First-principles data

Sc2ZnO4 [Fd-3m], Cu substituting for Zn, 1 in 4
functional: DFT (r2SCAN)
a: 8.725 angstrom
mean distance between the dopant and its 4 nearest neighbours: 2.016 angstrom
lattice volume change on a per-atom basis: -0.062 %